Simulation summary

compound; space group; method; result; experiment
CaK2O7V2; P-1; r²SCAN; "electronic permittivity 3.01; ionic permittivity 4.66; refractive index 1.74; birefringence 0.026; reflectance below the gap 0.072; electronic polarisability 18.5 Å³ per formula unit"; -
lanthanum oxide; R-3c; HSE; "electronic permittivity 3.92; refractive index 1.98; birefringence 0.045; reflectance below the gap 0.108; electronic polarisability 10.4 Å³ per formula unit"; "La2O3 (P-3m1): electronic permittivity 4 (from refractive index squared); La2O3 (phase not stated): refractive index 1.88 (at 525 nm, approximate, for 500-550 nm)"